[HSE06 + SOC] O-form phosphorus(V) oxide, n-type conduction: S (300 K, doping 1e+18 cm⁻³) = -414 μV/K, S (300 K, doping 1e+19 cm⁻³) = -222 μV/K, S (300 K, doping 1e+20 cm⁻³) = -73 μV/K
[r2SCAN + SOC] vacancy-ordered double perovskite cesium hexabromoplatinate(IV), holes in the valence band (remark: The undoped crystal's own electrons and holes change the coefficient by 10 μV/K or more up to 10¹⁸ per cm³ at 900 K, and the second set's often at heavier doping and lower temperature too. Those values hang on the gap, and on giving electrons and holes the same relaxation time. r2SCAN usually makes a gap too narrow. HSE06 gives these bands a gap of 2.20 eV): S (300 K, doping 1e+18 cm⁻³) = 693 μV/K, S (300 K, doping 1e+19 cm⁻³) = 496 μV/K, S (300 K, doping 1e+20 cm⁻³) = 307 μV/K, S (300 K, doping 1e+21 cm⁻³) = 157 μV/K
[HSE06 + SOC] CsBa2Nb3O10 (space group P4/mmm, #123), holes in the valence band: S (300 K, doping 1e+18 cm⁻³) = 610 μV/K, S (300 K, doping 1e+19 cm⁻³) = 411 μV/K, S (300 K, doping 1e+20 cm⁻³) = 213 μV/K, S (300 K, doping 1e+21 cm⁻³) = 65 μV/K
[r2SCAN + SOC] NH6AsO4 (space group I-42d), holes (remark: The holes are so heavy that they may hop rather than move in bands, which the calculation assumes): S (300 K, doping 1e+18 cm⁻³) = 819 μV/K, S (300 K, doping 1e+19 cm⁻³) = 620 μV/K, S (300 K, doping 1e+20 cm⁻³) = 422 μV/K, S (300 K, doping 1e+21 cm⁻³) = 226 μV/K
[r2SCAN + SOC] Ba2NbN3 (space group C2/c, #15), holes in the valence band: S (300 K, doping 1e+18 cm⁻³) = 645 μV/K, S (300 K, doping 1e+19 cm⁻³) = 448 μV/K, S (300 K, doping 1e+20 cm⁻³) = 261 μV/K, S (300 K, doping 1e+21 cm⁻³) = 112 μV/K
[r2SCAN + SOC] Zn2TiO4 (space group P4322), holes: S (300 K, doping 1e+18 cm⁻³) = 728 μV/K, S (300 K, doping 1e+19 cm⁻³) = 529 μV/K, S (300 K, doping 1e+20 cm⁻³) = 332 μV/K, S (300 K, doping 1e+21 cm⁻³) = 140 μV/K
[HSE06 + SOC] CaAg2PdF6 (space group C2/m, #12), n-type conduction (remark: The electrons are so heavy that they may hop rather than move in bands, which the calculation assumes): S (300 K, doping 1e+18 cm⁻³) = -812 μV/K, S (300 K, doping 1e+19 cm⁻³) = -614 μV/K, S (300 K, doping 1e+20 cm⁻³) = -415 μV/K, S (300 K, doping 1e+21 cm⁻³) = -214 μV/K
[HSE06 + SOC] AuInTe2 (space group I-42m, #121), n-type conduction: S (300 K, doping 1e+18 cm⁻³) = -337 μV/K, S (300 K, doping 1e+19 cm⁻³) = -156 μV/K, S (300 K, doping 1e+20 cm⁻³) = -81 μV/K, S (300 K, doping 1e+21 cm⁻³) = -27 μV/K
[r2SCAN + SOC] monoclinic germanium monoarsenide, n-type conduction (remark: The undoped crystal's own electrons and holes change the coefficient by 10 μV/K or more up to 10¹⁹ per cm³ at 900 K, and the second set's often at heavier doping and lower temperature too. Those values hang on the gap, and on giving electrons and holes the same relaxation time. r2SCAN usually makes a gap too narrow. HSE06 gives these bands a gap of 0.93 eV): S (300 K, doping 1e+18 cm⁻³) = -335 μV/K, S (300 K, doping 1e+19 cm⁻³) = -214 μV/K, S (300 K, doping 1e+20 cm⁻³) = -142 μV/K, S (300 K, doping 1e+21 cm⁻³) = -51 μV/K
[HSE06 + SOC] Bi4GeTe7 (space group P-3m1), holes: S (300 K, doping 1e+18 cm⁻³) = 33 μV/K, S (300 K, doping 1e+19 cm⁻³) = 151 μV/K, S (300 K, doping 1e+20 cm⁻³) = 120 μV/K
[r2SCAN + SOC] Rh(SO4)F (space group P-1), holes (remark: The undoped crystal's own electrons and holes change the coefficient by 10 μV/K or more up to 10¹⁸ per cm³ at 900 K, and the second set's often at heavier doping and lower temperature too. Those values hang on the gap, and on giving electrons and holes the same relaxation time. r2SCAN usually makes a gap too narrow. HSE06 gives these bands a gap of 3.23 eV): S (300 K, doping 1e+18 cm⁻³) = 750 μV/K, S (300 K, doping 1e+19 cm⁻³) = 552 μV/K, S (300 K, doping 1e+20 cm⁻³) = 356 μV/K, S (300 K, doping 1e+21 cm⁻³) = 170 μV/K
[r2SCAN + SOC] Ba2BiAlO6 (space group Fm-3m, #225), n-type conduction (remark: The undoped crystal's own electrons and holes change the coefficient by 10 μV/K or more up to 10¹⁸ per cm³ at 600 K and up to 10¹⁹ at 900 K, and the second set's often at heavier doping and lower temperature too. Those values hang on the gap, and on giving electrons and holes the same relaxation time. r2SCAN usually makes a gap too narrow. HSE06 gives these bands a gap of 1.24 eV): S (300 K, doping 1e+18 cm⁻³) = -246 μV/K, S (300 K, doping 1e+19 cm⁻³) = -92 μV/K, S (300 K, doping 1e+20 cm⁻³) = -28 μV/K